First-principles data

Compound & Symmetry & Case & Method & Remark & Result & experiment \\
\hline
Mn2FeInC & P4/mmm, #123 & - & r2SCAN & metallic, and in good metals electrons carry most of the heat & K/G 1.71; longitudinal speed of sound 5.57 km/s; shear sound velocity 3.19 km/s; average sound velocity 3.54 km/s; Debye temp. 448 K; minimum lattice thermal conductivity κ_min 1.2 W/mK & - \\
Mg3B7O13Cl & F-43c & - & HSE06 & - & theoretical band gap Eg 7.98 eV & - \\
BaTaS3 & Pnma, #62 & - & r2SCAN & - & minimum tantalum–sulfur bond distance d_min 2.44 Å; minimum barium–sulfur bond distance d_min 3.25 Å & - \\
Sc6NiIr5 & Cmmm, #65 & - & r2SCAN & - & ωp 3.15 eV; √⟨v_F²⟩ 4.43 ×10⁵ m/s; ρλ 23.4 ×10⁻¹⁶ Ω m²; minimum plasma energy ħω_p 2.79 eV; ωp,max 3.44 eV; ρ0λ along the best axis 20.0 ×10⁻¹⁶ Ω m² & - \\
Zr4C2O3 & R-3m, #166 & - & r2SCAN & - & K0 211 GPa & - \\
Sc2MgHfAs4 & P2/m, #10 & - & r2SCAN & - & stiffness matrix element C11 170 GPa; stiffness matrix element C12 48.0 GPa; stiffness matrix element C13 59.7 GPa; stiffness matrix element C22 169 GPa; stiffness matrix element C23 59.4 GPa; stiffness matrix element C33 154 GPa & - \\
SrHfS4 & P2_1, #4 & (001)-oriented surface & r2SCAN+rVV10 & - & surface energy γ 0.64 J m⁻² & - \\
Rb4TlCl5 & I4/m & - & HSE06 & - & theoretical band gap Eg 5.08 eV & - \\
SiTe2 & I-42d, #122 & - & r2SCAN+rVV10 & - & formation energy relative to the convex hull 3 meV per atom; cohesion energy 3.35 eV atom⁻¹; crystal density 4.73 g/cm³; formation energy with SOC -0.070 eV atom⁻¹ & SiTe2 (CdI2 type, P-3m1): density 4.39 g/cm³ (pycnometry) \\
Ta2W2Nb & I4mm, #107 & - & PET-OMAD-S (machine-learned potential) & - & E_f -0.06 eV atom⁻¹ & - \\
Cu3Au3Nb2Te8 & R3m, #160 & temperature: 300 & r2SCAN & - & lattice thermal conductivity along the c axis at 300 K (BTE, r2SCAN) 2.07 W/mK & - \\
Cu2InAlO4 & P-3m1 & - & strained cells' levels (r2SCAN, without spin-orbit coupling) & - & DP constant for holes 1.9 eV & - \\
SrEr2S4 & Pnma, #62 & - & r2SCAN & - & K0 68 GPa & - \\
Rb2Ni(H2P2O7)2·2H2O & P-1, #2 & - & r2SCAN+U & - & EFG Vzz (Rb) -3.26 ×10²¹ V/m²; ηQ(Rb) 0.24; Rb NQCC (absolute value) 10.5 MHz; position of the highest-frequency peak in the rubidium NQR spectrum 5.31 MHz; EFG Vzz (Ni) 0.72 ×10²¹ V/m²; ηQ(Ni) 0.50 & - \\
MgTa2S4 & Imm2, #44 & CB electrons & HSE06+SOC & - & thermoelectric power (TEP) at 600 K with doping of 1e+18 per cubic centimetre -442 uV/K; thermoelectric power (TEP) at 600 K with doping of 1e+19 per cubic centimetre -426 uV/K; thermoelectric power (TEP) at 600 K with doping of 1e+20 per cubic centimetre -243 uV/K; thermoelectric power (TEP) at 600 K with doping of 1e+21 per cubic centimetre -93 uV/K & - \\
K3NaMoWO8 & P3m1, #156 & [11-20] axis strained uniaxially by +1% & SOGGA & doubtful: the cells may differ in a second way, such as a distortion that only some of them made, so their differences needn't come from the stated change & theoretical lowest direct band-gap energy E_dir 4.625 eV & - \\